r2SCAN+rVV10 gives Na2Pd(OH)6 in #147 a mn* parallel to the (001) plane of 2.2 m_e and an electron effective mass along c of 1.4 m_e.
r2SCAN+rVV10 gives Ba12Ag6Sn in #204 an atomic volume of 40.5 Å³/atom.
DFT-PBEsol predicts that Pd2CoSn in F-43m has a net magnetic moment μ of 0.31 μ_B/atom.
DFT-r2SCAN gives La2In8Al in P4/mmm a volume-normalised absorption cross-section of a small spherical particle in water over 400–700 nm of 16 μm²/μm³ and a volume-normalised absorption cross-section of a small spherical particle in water over 700–1350 nm of 3.0 μm²/μm³.
rev-vdW-DF2 predicts that Ge2PbCl7F in #8 (on the lattice of Ge2SnCl7F) has a calculated energy gap of 1.74 eV.
DFT-PBEsol gives GaIn3SbP2As in #8 a ΔH_mix relative to GaIn3P3As (Pm) and GaIn3Sb3As (Pm) of 28.99 meV per atom.
r2SCAN+rVV10 predicts that K2S3(100) on top of La2SiO5(10-1) has an interface separation energy of 0.708 J m⁻², a minimum atom–atom distance between film and substrate of 2.61 Å and an interface dipole potential step ΔV of 0.401 eV.
SCAN gives K2Ba2GaBO6 in #8 an electron band mass of 0.60 m_e.